| Crystal | Symmetry | Functional | Lowest optical phonon frequency at Γ (imaginary shown as negative) [1/cm] |
|---|---|---|---|
| Ga2SiSe | I-42d, No. 122 | PBEsol | 67.11 |